Simulation summary

crystal, symmetry, system, theory, remark, result
quartz (silica), P3221, Si-site vacancy adjacent to interstitial Li, HSE06 hybrid DFT, the host may rearrange around v_Si–Li_i(-1), net spin magnetic moment ms at defect charge -1 0 Bohr magnetons
tetragonal Tl2TeBr2Cl4, I4/m, -, r2SCAN+rVV10 shifted to the HSE06 gap, -, direct absorption edge (α = 1 μm⁻¹) 3.23 eV; theoretical absorption edge offset above Eg 0.33 eV; direct absorption edge (α = 10 μm⁻¹) 3.28 eV; direct absorption coefficient at 589 nm 0.00 per μm; limiting efficiency of a 0.5-micrometre-thick solar cell based on the direct absorption spectrum 2.4 %
monoclinic Ba3SrMg2Si4O14, Cm, p-type transport, HSE06 with spin–orbit coupling, "The holes are so heavy that they may hop rather than move in bands, which the calculation assumes", highest power factor normalised by the relaxation time at 300 K 9.3 ×10¹⁰ W/(m K² s); highest power factor normalised by the relaxation time at 900 K 11 ×10¹⁰ W/(m K² s)
Immm V3B4(110) on Fm-3m NbN(100), -, -, r2SCAN+rVV10, -, ideal work of separation 3.86 J/m2; minimum atom–atom distance between film and substrate 2.10 Å; junction contact potential 1.69 eV
triclinic SrAg2NpCl8, P-1, -, r2SCAN+rVV10, -, ΔE_hull 56 meV atom⁻¹; energy of cohesion 3.79 eV/atom; mass density 4.21 g/cm3; formation energy with SOC -1.816 eV/atom
MnFe2Ni, R-3m, -, HSE06 hybrid DFT, doubtful: it includes the strain energy of another functional's geometry, E_f 0.47 eV/atom
Cs4AuHCl2, P2/m, -, r2SCAN+rVV10, -, ΔE_hull 68 meV atom⁻¹; energy of cohesion 2.74 eV/atom; mass density 4.08 g/cm3; formation energy with SOC -1.242 eV/atom
tetragonal Ta8Si3C, P422, -, MACE-MPA-0 (machine-learned potential), -, frequency of the lowest Γ-point optical mode (negative values denote imaginary frequencies) -151.8 cm-1
trigonal RbLiGeF6, P312, -, PET-MAD-S 1.6 (machine-learned potential), -, E_f -2.99 eV/atom
Cs2BaNpO6, Fm-3m, -, r2SCAN meta-GGA, -, theoretical band gap Eg of the nonmetallic spin channel 1.41 eV
Cs3NiO2, P42/mnm, -, N12-SX, -, total magnetic moment per atom 0.17 Bohr magnetons per atom
tetragonal Mn2Ni2PdCu, I4/mmm, ordered I4/mmm structure with 56% unlike-atom pairs, r2SCAN meta-GGA, -, DOS within ~0.4 eV of EF 0.413 states/eV per atom; spin polarization near EF -25.91 %; maximum local spin moment 3.879 Bohr magnetons; energy per atom referenced to the I4/mmm-ordered phase with 67% unlike pairs 5.051 meV atom⁻¹
monoclinic CaLaCrWO6, Pc, -, r2SCAN+U, -, closest Cr–O contact distance 1.96 Å; closest W–O contact distance 2.00 Å; closest Ca–O contact distance 2.38 Å; closest La–O contact distance 2.39 Å
monoclinic SnPb5S3TeSe2, Cm, -, PET-OMat-S (machine-learned potential), -, E_f -0.49 eV/atom
"PtCoO2 (0001)/MgO2H2 (0001), fit 2", -, -, r2SCAN+rVV10, this method failed a lab check: work of separation, ideal work of separation 0.633 J/m2
monoclinic Ag2BiScSe4, P2/m, -, r2SCAN meta-GGA, -, ΔE_hull 35 meV atom⁻¹; energy of cohesion 3.54 eV/atom; mass density 6.93 g/cm3; formation energy with SOC -0.730 eV/atom
β-VTeO4, P21/c, -, r2SCANh, -, E_f -1.89 eV/atom
monoclinic antimony(III) telluride, C2/m, p-type transport, r2SCAN with spin–orbit coupling, "The undoped crystal's own electrons and holes change the coefficient by 10 μV/K or more up to 10¹⁹ per cm³ at 600 K and up to 10²⁰ at 900 K, and the second set's often at heavier doping and lower temperature too. Those values, of which some even have their sign reversed, hang on the gap, and on giving electrons and holes the same relaxation time. r2SCAN usually makes a gap too narrow. HSE06 gives these bands a gap of 0.38 eV", Seebeck coefficient at 300 K and a carrier concentration of 1e+18 cm⁻³ 368 uV/K; Seebeck coefficient at 300 K and a carrier concentration of 1e+19 cm⁻³ 194 uV/K; Seebeck coefficient at 300 K and a carrier concentration of 1e+20 cm⁻³ 98 uV/K; Seebeck coefficient at 300 K and a carrier concentration of 1e+21 cm⁻³ 30 uV/K
orthorhombic SrMg6Sn6, Immm, -, r2SCAN meta-GGA, -, plasma frequency 3.85 eV; root mean square (RMS) electron velocity on the Fermi surface 5.67 ×10⁵ m/s; figure of merit ρ0λ 20.5 ×10⁻¹⁶ Ω m²; minimum unscreened plasma frequency 3.10 eV; maximum plasma frequency 4.65 eV; ρ0λ along the best axis 14.6 ×10⁻¹⁶ Ω m²
ZrSn3Se8, P2/m, on the lattice of VSn3Se8, rVV10, -, frequency of the lowest Γ-point optical mode (negative values denote imaginary frequencies) 28.62 cm-1
triclinic LaAu9Zn3, P-1, "neutral Au self-interstitial, pure-element reservoirs, 26-atom supercell", SG4, doubtful: it includes the strain energy of another functional's geometry, energy of formation 1.06 eV
tetragonal Fr2NaBiH2F4, I4/mmm, -, DFT (PBEsol), -, static dielectric constant κ 12.1
monoclinic PdAu2Zn6, C2/m, -, r2SCAN meta-GGA, -, elastic stiffness constant C46 -3.4 GPa
tetragonal CsSn4Bi3, P4/mmm, -, r2SCAN meta-GGA, doubtful, DOS within ~0.2 eV of EF 0.449 states/eV per atom